Computed values

HSE06 with spin–orbit coupling run on PdLaP in P6_3/mmc, free holes finished: highest power factor over relaxation time (300 K) = 1.6 ×10¹⁰ W/(m K² s), highest power factor over relaxation time (600 K) = 4.9 ×10¹⁰ W/(m K² s), highest power factor over relaxation time (900 K) = 8.2 ×10¹⁰ W/(m K² s)
r2SCAN with spin–orbit coupling run on CF-type Al2CaO4, electrons as charge carriers finished: highest power factor over relaxation time (300 K) = 5.5 ×10¹⁰ W/(m K² s), highest power factor over relaxation time (600 K) = 15 ×10¹⁰ W/(m K² s), highest power factor over relaxation time (900 K) = 28 ×10¹⁰ W/(m K² s)
r2SCAN with spin–orbit coupling run on Ag2CdSiTe2Se2 in C2, electrons (remark: The undoped crystal's own electrons and holes change the coefficient by 10 μV/K or more up to 10¹⁸ per cm³ at 900 K, and the second set's often at heavier doping and lower temperature too. Those values hang on the gap, and on giving electrons and holes the same relaxation time. r2SCAN usually makes a gap too narrow. HSE06 gives these bands a gap of 1.18 eV) finished: highest power factor over relaxation time (300 K) = 1.9 ×10¹⁰ W/(m K² s), highest power factor over relaxation time (600 K) = 8.6 ×10¹⁰ W/(m K² s), highest power factor over relaxation time (900 K) = 20 ×10¹⁰ W/(m K² s)
HSE06 with spin–orbit coupling run on BaBPO5 in P3_121, electrons as charge carriers finished: highest power factor over relaxation time (300 K) = 2.9 ×10¹⁰ W/(m K² s), highest power factor over relaxation time (600 K) = 7.9 ×10¹⁰ W/(m K² s), highest power factor over relaxation time (900 K) = 13 ×10¹⁰ W/(m K² s)
HSE06 with spin–orbit coupling run on ScPSe2S2 in P-1, holes finished: highest power factor over relaxation time (300 K) = 9.3 ×10¹⁰ W/(m K² s), highest power factor over relaxation time (600 K) = 15 ×10¹⁰ W/(m K² s), highest power factor over relaxation time (900 K) = 18 ×10¹⁰ W/(m K² s)
HSE06 with spin–orbit coupling run on weberite Pb2Sb2O7 in Ima2, free holes finished: highest power factor over relaxation time (300 K) = 13 ×10¹⁰ W/(m K² s), highest power factor over relaxation time (600 K) = 17 ×10¹⁰ W/(m K² s), highest power factor over relaxation time (900 K) = 17 ×10¹⁰ W/(m K² s)
HSE06 with spin–orbit coupling run on Cu3La3Sb4 in I-43d, free holes finished: highest power factor over relaxation time (300 K) = 8.9 ×10¹⁰ W/(m K² s), highest power factor over relaxation time (600 K) = 21 ×10¹⁰ W/(m K² s), highest power factor over relaxation time (900 K) = 34 ×10¹⁰ W/(m K² s)
HSE06 with spin–orbit coupling run on Au3SbS3 in R3c, holes finished: highest power factor over relaxation time (with a coefficient of at least 100 microvolt per K, 300 K) = 3.0 ×10¹⁰ W/(m K² s)
r2SCAN with spin–orbit coupling run on SrGeO3 in C2/c, free holes finished: highest power factor over relaxation time (300 K) = 11 ×10¹⁰ W/(m K² s), highest power factor over relaxation time (600 K) = 14 ×10¹⁰ W/(m K² s), highest power factor over relaxation time (900 K) = 14 ×10¹⁰ W/(m K² s)
r2SCAN with spin–orbit coupling run on RuAsP in Pmn2_1, free holes (remark: The undoped crystal's own electrons and holes change the coefficient by 10 μV/K or more up to 10¹⁹ per cm³ at 600 K and up to 10²⁰ at 900 K, and the second set's often at heavier doping and lower temperature too. Those values hang on the gap, and on giving electrons and holes the same relaxation time. r2SCAN usually makes a gap too narrow. HSE06 gives these bands a gap of 0.95 eV) finished: highest power factor over relaxation time (with a coefficient of at least 100 microvolt per K, 300 K) = 18 ×10¹⁰ W/(m K² s)
r2SCAN with spin–orbit coupling run on YOF in P2_1/c, electrons as charge carriers finished: highest power factor over relaxation time (with a coefficient of at least 100 microvolt per K, 600 K) = 8.8 ×10¹⁰ W/(m K² s)
r2SCAN with spin–orbit coupling run on ZnBa2TeO6 in R-3m, free holes finished: highest power factor over relaxation time (300 K) = 21 ×10¹⁰ W/(m K² s), highest power factor over relaxation time (600 K) = 25 ×10¹⁰ W/(m K² s), highest power factor over relaxation time (900 K) = 26 ×10¹⁰ W/(m K² s)